r2SCAN meta-GGA gives AlCo₃Y₂ (space group P6₃/mmc) an avg. Bader vol. (Y) of 15.2 Å^3, an avg. Bader vol. (Co) of 18.1 Å^3 and an avg. Bader vol. (Al) of 16.0 Å^3.

r²SCAN+U and HSE06 gives Ca₄MgNi₃O₂₄Si₈ (space group C2) a vibrational frequency with the highest IR intensity of 870 cm⁻¹, a maximum IR mode intensity of 4272 km/mol, a total integrated IR intensity of 27997 km/mol and a highest polar LO phonon frequency of 1131 cm⁻¹.

r²SCAN+rVV10 gives SnS on MoTeSe an interfacial binding energy (Eb) of 20.23 meV/Å², an interlayer distance of 3.325 angstrom and a dipole-induced potential step at the interface of -0.148 eV.

r2SCAN meta-GGA gives Ca4AgAu3 (space group I4/mmm) a spectral extent of optical hyperbolicity of 0.00 eV and an absorptive part ε2 of the interband dielectric function averaged from 800 to 2500 nm of 4.5.

r²SCAN+rVV10 gives AuI₃Li (space group P1̄) a Vzz at the Li nucleus of -0.023 ×10²¹ V/m², a quadrupole asymmetry parameter for lithium of 0.62, a magnitude of CQ(Li) of 0.022 MHz and a highest zero-field quadrupole resonance frequency of the Li nuclei of 0.012 MHz.

rVV10 predicts that S₂Se₄Zr₃ (space group P3̄m1) ((0001) plane strained biaxially by -2%) has a lowest zone-center optical phonon frequency (negative if imaginary) of 22.16 cm⁻¹.

r²SCAN+rVV10 gives amorphous Ta70Hf17Ti13 oxide (remark: a learned potential made the glass) a mass density ρm of 7.38 g/cm3.

rev-vdW-DF2 gives Cl₂ISi (space group P1̄) a net magnetization of 0.0 μB/atom.

Stillinger-Weber (force field) gives Zn3S2Se (space group R3m) a cell volume per atom of 21 Å^3/atom.

r2SCAN meta-GGA predicts that Sr2CaPd9 (space group R-3m) has an avg. Bader charge (Sr) of 1.33 e, an avg. Bader charge (Ca) of 1.47 e and an avg. Bader charge (Pd) of -0.46 e.

r²SCAN+rVV10 gives Pm-3m ThTe(111) on Fm-3m HfO2(111) (remark: this method failed a lab check: work of separation) an interface separation energy of 1.03 J m-2.

r2SCAN meta-GGA gives CoMn₂Po₃ (space group I4̄m2) a heat of formation of -0.1 eV per atom.

r²SCAN+rVV10 predicts that tetragonal FePt(101)/hexagonal MoS₂(0001) (remark: this method failed a lab check: work of separation) has an interface separation energy of 1.22 J m-2.

r2SCAN meta-GGA gives Au5Sb (space group C2/m) a calculated band gap of 0.0 eV.

r2SCAN meta-GGA predicts that CsK₂O₈P₂Sc(101̄0) (space group P3̄m1) (outermost layer K (out of KPO), subsurface O, PO (out of KPO) and 2 O) has a surface energy per unit area of 0.7 J m-2.

r²SCAN+rVV10 predicts that C₁₆H₁₆O₆ (space group P1̄) has a calculated band gap of 3.1 eV.

r²SCAN+U shifted to the HSE06 gap gives Ba₂CsF₁₁Mn₂ (space group I4/mmm) a long-wavelength index of refraction of 1.51, an ε∞ of 2.29, an index of refraction at 589 nm of 1.53, a Δn (long-wavelength limit) of 0.048, a refractive-index anisotropy at 589 nm of 0.051 and a reciprocal dispersive power of 56.

r²SCAN+U gives CoLi₄O₆Pb (space group C2) a Curie–Weiss temperature of -4.8 K.

r²SCAN with the gap of HSE06, with independent particles gives Ag6Sn3Ge4Si3P12 (space group R3) a 365 nm k value of the film of 2.50 and a 365 nm refractive index (RI) of the film of 3.99.

r²SCAN+U predicts that FePaTcO6 (space group P-31c) has a CBM effective mass of 2.30 m0.

PET-OMat-S (machine-learned potential) predicts that Cu₆InNi (space group P6̄m2) has a lowest zone-center optical phonon frequency (negative if imaginary) of 83.53 cm⁻¹.

vdW-DF3-opt1 predicts that CdGeRb₂Se₄ (space group I4̄) (I4̄ configuration, 33% heteroatomic pairs) (remark: doubtful: it includes the strain energy of another functional's geometry) has a heat of formation of -0.7 eV per atom.

RPA+ on HSE06's orbitals predicts that vacancy-mediated La diffusion on the Hf sublattice in HfO₂ (monoclinic, charge state -5) (remark: this method missed its lab check) has a migration energy Em parallel to [0 0 1] of 3.13 eV.

DFT (PBEsol) gives antifluorite Li₂S(1 1 0) (slab thickness = 16.1 Å) a VBM depth below vacuum of 5.4 eV.

r2SCAN meta-GGA predicts that CaN₂Si (space group I4̄2d) has a first-neighbor distance r(Si–N) of 1.75 angstrom and a first-neighbor distance r(Ca–N) of 2.43 angstrom.

r²SCAN+rVV10 gives ZrSn2F8 (space group C2/m) a dE_g/dP of -121 meV/GPa, a calculated derivative of the band gap with respect to ln V of 2.38 eV, a calculated dE_g^dir/d ln V of 2.89 eV and a bulk modulus B of 19.6 GPa.

HSE06 hybrid DFT predicts that SrAu2O2 (space group I41/amd) has a lowest zone-center optical phonon frequency (negative if imaginary) of -118.1 cm⁻¹.

HSE06 hybrid DFT gives a La substitutional on Ge (La_Ge) in amorphous O-Ge (33.3 at.% Ge, balance O) (arithmetic mean over sites) (remark: this method failed its lab check; a learned potential made the glass) a (−/0) acceptor level above the valence band of 2.33 eV and a (−/0) acceptor level below the conduction band of 2.90 eV.

r²SCAN+rVV10 gives Fm-3m PtSn2(111) on R-3 MgTiO3(0001) a shortest interatomic distance across the interface of 2.62 angstrom and an interfacial dipole shift of 1.37 eV.

r²SCAN+SOC predicts that BaCaSn (space group Pnma) (remark: The undoped crystal's own electrons and holes change the coefficient by 10 μV/K or more up to 10¹⁹ per cm³ at 600 K and up to 10²⁰ at 900 K, and the second set's often at heavier doping and lower temperature too. Those values, of which some even have their sign reversed, hang on the gap, and on giving electrons and holes the same relaxation time. r2SCAN usually makes a gap too narrow. HSE06 gives these bands a gap of 0.57 eV) has an undoped thermopower at 300 K with ∇T along c of -809 μV/K, an undoped thermopower at 600 K with ∇T along c of -446 μV/K and an undoped thermopower at 900 K with ∇T along c of -327 μV/K.

DFT (PBEsol) predicts that Fe₂NbV₃ (space group P4/mmm) has a net magnetization of 0.2 μB/atom.

r²SCAN, against HSE06's band edges gives Ge on P's site in β-ZnP2 (space group P21/c) an acceptor ionization energy of 0.97 eV and a deepest defect level measured from the nearest band edge of 0.47 eV.